tetragonal CaFeRhP$_{2}$ (I-4m2); MACE-MPA-0 (machine-learned potential); elastic constant C$_{44}$: 54.18 GPa; Poisson's ratio (Hill): 0.185; longitudinal acoustic velocity (polycrystalline average): 5.065 km s⁻¹; polycrystalline transverse sound velocity: 3.150 km s⁻¹; elastic Debye temperature θ$_{D}$: 417.8 K
ordered ferroelectric HZO (Pc), diffusion of interstitial Ti, +2 charge state, unpaired electrons: 2; HSE06 (remark: r2SCAN's barrier changed by +0.37 eV from the smaller supercell to the larger, so it may not be converged in the cell's size; If the spin changes on the way, to 0 unpaired electrons, the barrier in r2SCAN could be as low as 2.49 eV; If the spin changes on the way, to 0 unpaired electrons, the barrier in HSE06 could be as low as 2.69 eV); migration barrier height along [1 0 0]: 2.90 eV
rhombohedral Cr$_{2}$VMoO$_{6}$ (R3), at 600 K; r²SCAN+U; Λ$_{median}$ of heat-carrying phonons: 26 nm; median velocity of the phonons responsible for heat conduction: 3.8 km s⁻¹; median lifetime of heat-carrying phonons: 5.8 ps
CaPtZn (P63/mmc); r²SCAN; density of states at the Fermi level with spin-orbit coupling: 0.38 per eV per atom; atomization energy per atom with SOC: 3.67 eV per atom
orthorhombic KRbAsOF$_{5}$ (Imm2); MS-PBEl; mixing enthalpy with respect to I4mm Rb$_{2}$AsOF$_{5}$ and I4mm K$_{2}$AsOF$_{5}$: 2.970 meV atom⁻¹
monoclinic Ca$_{4}$IrAg (C2/c); r²SCAN; density of states at the Fermi level with spin-orbit coupling: 0.54 per eV per atom
trigonal CsSb(PO$_{4}$)$_{2}$ (P-3); HSE06; calculated bandgap: 5.24 eV
hexagonal YCuZn$_{4}$ (P-6m2); r²SCAN; compression modulus: 99 GPa
orthorhombic HRhTe$_{2}$ (Pmn2$_{1}$); rVV10; average volume per atom: 23.0 Å3/atom
rhombohedral MgNi$_{6}$Al$_{8}$ (R-3); r²SCAN; abs(C$_{Q}$) for Ni: 4.72 MHz; highest Ni NQR frequency: 2.69 MHz
hexagonal YbB$_{2}$ (ytterbium diboride) (P6/mmm), (0001) facet, Yb termination above 2 B; r²SCAN; electron work function: 3.81 eV
orthorhombic La$_{2}$SnO$_{5}$ (Pnma); r²SCAN; compression modulus: 143 GPa
rhombohedral SrTiF$_{6}$ (strontium hexafluorotitanate) (R-3m); r²SCAN; distance to the convex hull: 0.0 meV atom⁻¹; crystal binding energy relative to isolated atoms: 5.40 eV per atom; crystallographic density D$_{x}$: 4.01 g/cm³
monoclinic La$_{3}$Pd$_{4}$Ga$_{2}$ (C2/m); r²SCAN; Fermi-level DOS projected onto La 5d orbitals (per eV per La atom): 0.78; Fermi-level DOS projected onto La 4f orbitals (per eV per La atom): 0.082; Fermi-level DOS projected onto Pd 4d orbitals (per eV per Pd atom): 0.21; Fermi-level DOS projected onto Ga 4s orbitals (per eV per Ga atom): 0.041; Fermi-level DOS projected onto Ga 4p orbitals (per eV per Ga atom): 0.60
tetragonal BiIn$_{2}$Se$_{4}$ (I4/m); r²SCAN+rVV10; E(VB) − E(VB−1) in the spin channel of the valence-band maximum: 0.27 eV
orthorhombic ZrVCu (Imma); PBEsol; lowest zone-center optical phonon frequency (negative if imaginary): 95.31 1/cm
rhombohedral KRhSeS (R3m); r²SCAN + SOC; VB spin splitting: 33 meV; spin splitting of the conduction band: 12 meV
tetragonal Ca$_{2}$MnIr$_{4}$Ga$_{3}$ (P-4m2); r²SCAN; maximum ρλ over the transport axes: 65.3 ×10⁻¹⁶ Ω m²
NbCoAl5 (P4/mmm); r²SCAN; E$_{form}$: -0.37 eV per atom
FeAl2B2 (P4/mbm); r²SCAN (remark: without LO-TO splitting); highest-frequency Γ mode without LO–TO splitting: 852 1/cm
orthorhombic Rb$_{2}$HfO$_{3}$ (Cmc2$_{1}$); r²SCAN; average volume per atom: 23.1 Å3/atom
monoclinic YScN$_{2}$ (C2), neutral N monovacancy (V$_{\mathrm{N}}$) (site 1 of 3), 36-atom cell, from the pure elements; BLYP (remark: doubtful: it includes the strain energy of another functional's geometry); energy of formation: 3.37 eV
Fe3C-type Pt$_{3}$Si; r²SCAN; vibrational Helmholtz energy A$_{vib}$ at 50 K: 28 meV atom⁻¹; vibrational Helmholtz energy A$_{vib}$ at 100 K: 22 meV atom⁻¹; vibrational Helmholtz energy A$_{vib}$ at 200 K: -1 meV atom⁻¹; vibrational Helmholtz energy A$_{vib}$ at 298 K: -36 meV atom⁻¹; vibrational Helmholtz energy A$_{vib}$ at 600 K: -185 meV atom⁻¹; vibrational Helmholtz energy A$_{vib}$ at 1000 K: -442 meV atom⁻¹
zincite (zinc oxide), Cu–Cl complex (Cu$_{\mathrm{Zn}}$–Cl$_{\mathrm{O}}$); PBE0; binding energy of the complex for (Cl$_{\mathrm{O}}$-Cu$_{\mathrm{Zn}}$)$^{+}$ from Cl$_{\mathrm{O}}^{+}$ + Cu$_{\mathrm{Zn}}^{0}$ (positive = bound): 0.34 eV
tetragonal AlPS$_{4}$ (aluminum thiophosphate) (I-4); r²SCAN; shear modulus G: 18.2 GPa; E-modulus: 44.5 GPa; Poisson coefficient: 0.22; crystallographic density D$_{x}$: 2.26 g/cm³; incompressibility K: 25.6 GPa; universal anisotropy index (5G_V/G$_{R}$ + K$_{V}$/K$_{R}$ − 6): 2.1
orthorhombic CuNiSbS$_{3}$ (P2$_{1}$2$_{1}$2$_{1}$); r²SCAN; electron effective mass: 0.83 m_e
trigonal LaCoSeO$_{6}$ (P312); r²SCAN and r²SCAN+U (remark: signs depend on the cell's orientation); ionic Pockels tensor component r$_{22}$^ion: -0.29 pm/V; ionic Pockels tensor component r$_{41}$^ion: -0.32 pm/V
a-AlSiKO$_{x}$ (Al:Si:K = 60:26:14); r²SCAN+rVV10 (remark: a learned potential made the glass); dens.: 2.586 g/cm³; E-modulus: 76.283 GPa; average cation coordination number: 4.654; mean bond length: 2.013 Å; energy of formation: -3.046 eV per atom
orthorhombic PuIn$_{2}$ (Cmmm); PBEsol+SOC (remark: not the ground state); net magnetization: 0.00 μ_B/atom
rhombohedral Th$_{2}$PbC(10-14) slab (R-3m); r²SCAN; electron work function: 3.24 eV
orthorhombic La$_{2}$Pd$_{9}$In (Cmmm); r²SCAN; average volume per atom: 18.9 Å3/atom
rhombohedral MgZrO$_{3}$ (magnesium zirconate) (R3c), (11-20) facet, O termination above 2 O, from the bulk band edges; HSE06; surface EA: 1.88 eV